Simulation summary

With r2SCAN+U, we obtain for Mg₂Nb₂NiO₈ (space group C2/c, monoclinic) a mean on site force constant (Mg) of 186 N/m, a mean on site force constant (Ni) of 169 N/m, a mean on site force constant (Nb) of 541 N/m and a mean on site force constant (O) of 227 N/m.
Calculations on O₈V₃Zn (space group Iba2, orthorhombic) with r2SCAN+U yield a mean on site force constant (Zn) of 131 N/m, a mean on site force constant (V) of 622 N/m and a mean on site force constant (O) of 253 N/m.
Calculations on CaSeSrTe (space group R3m, rhombohedral) with r2SCAN+rVV10 yield a mean on site force constant (Sr) of 75 N/m, a mean on site force constant (Ca) of 66 N/m, a mean on site force constant (Te) of 80 N/m and a mean on site force constant (Se) of 70 N/m.
Calculations on S₂Zr (space group P6₃mc, hexagonal) with r2SCAN+rVV10 yield a mean on site force constant (Zr) of 170 N/m and a mean on site force constant (S) of 127 N/m.
Calculations on Mg3HgTe4 (space group P-43m) with r2SCAN+rVV10 yield a mean on site force constant (Mg) of 81 N/m, a mean on site force constant (Hg) of 62 N/m and a mean on site force constant (Te) of 96 N/m.
Calculations on Cs5Br4Cl (space group Immm) with r2SCAN+rVV10 yield a mean on site force constant (Cs) of 27 N/m, a mean on site force constant (Br) of 26 N/m and a mean on site force constant (Cl) of 22 N/m.
With DFT-r2SCAN, we obtain for C15 TaV2 (space group Fd-3m) a mean on site force constant (Ta) of 181 N/m and a mean on site force constant (V) of 153 N/m.
Calculations on CaMnP4O12 (space group C2/c) with r2SCAN+U yield a mean on site force constant (Ca) of 145 N/m, a mean on site force constant (Mn) of 145 N/m, a mean on site force constant (P) of 1037 N/m and a mean on site force constant (O) of 388 N/m.
With r2SCAN+rVV10, we obtain for AgAlTeSe (space group Cc) a mean on site force constant (Ag) of 50 N/m, a mean on site force constant (Al) of 152 N/m, a mean on site force constant (Te) of 126 N/m and a mean on site force constant (Se) of 132 N/m.
Calculations on CdP₄Si₂Zn (space group I-4, tetragonal) with DFT-r2SCAN yield a mean on site force constant (Cd) of 113 N/m, a mean on site force constant (Zn) of 101 N/m, a mean on site force constant (Si) of 239 N/m and a mean on site force constant (P) of 201 N/m.
With DFT-r2SCAN, we obtain for Ba₂O₄Rh (space group I4₁/acd, tetragonal) a mean on site force constant (Ba) of 109 N/m, a mean on site force constant (Rh) of 394 N/m and a mean on site force constant (O) of 118 N/m.
Calculations on MnO₃Rb₂ (space group Cmcm, orthorhombic) with r2SCAN+U yield a mean on site force constant (Rb) of 49 N/m, a mean on site force constant (Mn) of 450 N/m and a mean on site force constant (O) of 172 N/m.